Q: What does PET-OMat-S (machine-learned potential) give for Hg2 S1 Se1 (R3m) (ordered R3m structure with 50% unlike-atom pairs)?
A: The energy relative to the R3m order with 25% unlike pairs is -0.206 meV/atom.